Simulation summary

KIn2TiCl6 in R3, -2% uniaxial strain along [1-100] by PBEsol => c-axis length 18.06 Å, ρ 3.056 g/cc, average nearest-neighbor distance ⟨d_NN⟩ 2.590 Å, shortest In nearest-neighbour distance 3.031 Å, largest In–ligand distance in the first coordination shell 3.339 Å
NiAu8 in I4/mmm, -2% uniaxial strain along [100] by r2SCAN => c-axis length 4.081 Å, ρ 17.96 g/cc, average nearest-neighbor distance ⟨d_NN⟩ 2.790 Å, shortest Au nearest-neighbour distance 2.760 Å, largest Au–ligand distance in the first coordination shell 3.004 Å, strain averaged over the two transverse directions 0.896 %
NiCoGe in I4mm by PBEsol (remark: doubtful) => c-axis length 8.402 Å
Ba₂Cu₂PAs in P6̄m2, No. 187, +3% equibiaxial strain in (101̄0) by r2SCAN => c-axis length 9.493 Å, ρ 5.557 g/cc, average nearest-neighbor distance ⟨d_NN⟩ 2.736 Å, shortest P nearest-neighbour distance 2.399 Å, largest P–ligand distance in the first coordination shell 2.522 Å, (101̄0) out-of-plane strain -1.675 %